DFT results

Within r2SCAN+U+rVV10, VNICl3 (space group P-1) is found to have a V phonon band center of 305 cm⁻¹, a N phonon band center of 544 cm⁻¹, an I phonon band center of 85 cm⁻¹ and a Cl phonon band center of 189 cm⁻¹.
iridium oxide (space group P4_2/mnm) was studied in DFT-r2SCAN, where its Ir phonon band center equals 213 cm⁻¹ and its O phonon band center equals 550 cm⁻¹.
Within r2SCAN+U, MnNb4O12 (space group P1) is found to have a Mn phonon band center of 338 cm⁻¹, a Nb phonon band center of 240 cm⁻¹ and an O phonon band center of 442 cm⁻¹.
Within DFT-r2SCAN, Ti7TaN8 (space group Fm-3m) is found to have a Ti phonon band center of 238 cm⁻¹, a Ta phonon band center of 138 cm⁻¹ and a N phonon band center of 531 cm⁻¹.
Within r2SCAN+rVV10, CuMnP2S6 (space group C2) is found to have a mean vibrational frequency of 252 cm⁻¹, a θD (from mean phonon frequency) of 483 K, a largest phonon band gap of 98 cm⁻¹, a ZPVE of 46.8 meV per atom and a specific heat at constant volume at 298 K of 0.575 J/g·K.
Ba6Ru3O14 (space group P3) was studied in DFT-r2SCAN, where its mean vibrational frequency equals 267 cm⁻¹, its θD (from mean phonon frequency) equals 513 K, its largest phonon band gap equals 83 cm⁻¹, its ZPVE equals 49.7 meV per atom and its specific heat at constant volume at 298 K equals 0.357 J/g·K.
CaCu2S2 (space group P-3m1) was studied in DFT-r2SCAN, where its Ca phonon band center equals 191 cm⁻¹, its Cu phonon band center equals 96 cm⁻¹ and its S phonon band center equals 248 cm⁻¹.
CaRhIn (space group Pnma) was studied in DFT-r2SCAN, where its Ca phonon band center equals 159 cm⁻¹, its Rh phonon band center equals 111 cm⁻¹ and its In phonon band center equals 117 cm⁻¹.
Within DFT-r2SCAN, Sc4S3 (space group Cmmm) is found to have a Sc phonon band center of 193 cm⁻¹ and a S phonon band center of 292 cm⁻¹.
RbAgSe4 (space group P212121) was studied in r2SCAN+rVV10, where its Rb phonon band center equals 68 cm⁻¹, its Ag phonon band center equals 82 cm⁻¹ and its Se phonon band center equals 132 cm⁻¹.
Within DFT-r2SCAN, YAg3Ti4O12 (space group Im-3) is found to have a mean vibrational frequency of 305 cm⁻¹, a θD (from mean phonon frequency) of 584 K, a largest phonon band gap of 0 cm⁻¹, a ZPVE of 56.6 meV per atom and a specific heat at constant volume at 298 K of 0.511 J/g·K.
Within DFT-r2SCAN, ordered SrZr0.75Ti0.25O3 (space group P-1) is found to have a Sr phonon band center of 125 cm⁻¹, a Zr phonon band center of 233 cm⁻¹, a Ti phonon band center of 289 cm⁻¹ and an O phonon band center of 380 cm⁻¹.
Within r2SCAN+U, kröhnkite-type Na2Mn(SO4)2·2H2O is found to have a Na phonon band center of 155 cm⁻¹, a Mn phonon band center of 178 cm⁻¹, a H phonon band center of 1695 cm⁻¹, a S phonon band center of 679 cm⁻¹ and an O phonon band center of 485 cm⁻¹.
Sr11In7 (space group Fm-3m) was studied in DFT-r2SCAN, where its Sr phonon band center equals 81 cm⁻¹ and its In phonon band center equals 79 cm⁻¹.
vanadium(III) bromide (space group P-1) was studied in r2SCAN+U+rVV10, where its V phonon band center equals 220 cm⁻¹ and its Br phonon band center equals 120 cm⁻¹.
Within DFT-r2SCAN, barium carbide (space group C2/c) is found to have a Ba phonon band center of 84 cm⁻¹ and a C phonon band center of 480 cm⁻¹.
α-diniobium carbide (space group Pnma) was studied in DFT-r2SCAN, where its Nb phonon band center equals 210 cm⁻¹ and its C phonon band center equals 594 cm⁻¹.
Within r2SCAN+rVV10, NbS2Br2 (space group P-1) is found to have a Nb phonon band center of 226 cm⁻¹, a S phonon band center of 291 cm⁻¹ and a Br phonon band center of 126 cm⁻¹.
Within r2SCAN+rVV10, HgIn4As4Se (space group R3m) is found to have a Hg phonon band center of 58 cm⁻¹, an In phonon band center of 122 cm⁻¹, an As phonon band center of 172 cm⁻¹ and a Se phonon band center of 141 cm⁻¹.
Within DFT-r2SCAN, Ba4HfRu3O12 (space group R-3m) is found to have a Ba phonon band center of 93 cm⁻¹, a Hf phonon band center of 160 cm⁻¹, a Ru phonon band center of 264 cm⁻¹ and an O phonon band center of 392 cm⁻¹.
Within DFT-r2SCAN, Zr5Ga3 (space group P6_3/mcm) is found to have a Zr phonon band center of 143 cm⁻¹ and a Ga phonon band center of 162 cm⁻¹.
CoPt3O8 (space group R-3m) was studied in r2SCAN+rVV10, where its Co phonon band center equals 341 cm⁻¹, its Pt phonon band center equals 206 cm⁻¹ and its O phonon band center equals 526 cm⁻¹.
Ca4Ta6O19 (space group I23) was studied in DFT-r2SCAN, where its Ca phonon band center equals 172 cm⁻¹, its Ta phonon band center equals 165 cm⁻¹ and its O phonon band center equals 447 cm⁻¹.
VPt8 (space group I4/mmm) was studied in DFT-r2SCAN, where its V phonon band center equals 180 cm⁻¹ and its Pt phonon band center equals 122 cm⁻¹.